{"compound": "silver gold sulfide (AgAuS)", "space_group": "Pnma, no. 62", "method": "AM05", "cell volume V (Z = 4) [Å³]": 234.0, "volume per atom [Å³]": 19.50}
{"compound": "W4PoO15", "space_group": "P-1, no. 2", "method": "r2SCAN+U", "cell volume V (Z = 4) [Å³]": 1042, "volume per atom [Å³]": 13.03}
{"compound": "RuPtAl2", "space_group": "Pmmm", "method": "mBEEF", "cell volume V (4 atoms) [Å³]": 53.54}
{"compound": "iron chromium fluoride (FeCrF5)", "space_group": "P-1, no. 2", "method": "r2SCAN+U", "cell volume V [Å³]": 177.5, "number of atoms in the cell": 14, "volume per atom [Å³]": 12.68}
{"compound": "O", "space_group": "P41212", "method": "LDA", "cell volume V [Å³]": 116.5, "number of atoms in the cell": 8}
{"compound": "Cr3PtN", "space_group": "Pm-3m", "method": "HSE06", "remark": "not the ground state; doubtful", "cell volume V (Z = 1) [Å³]": 54.53}
{"compound": "VGeAl", "space_group": "Fdd2, no. 43", "method": "PBEsol", "cell volume V [Å³]": 341.4, "number of formula units Z": 8}
{"compound": "iridium palladium zinc germanide (IrPd4ZnGe)", "space_group": "P4/mmm, no. 123", "method": "r2SCAN", "cell volume V (Z = 1) [Å³]": 107.2}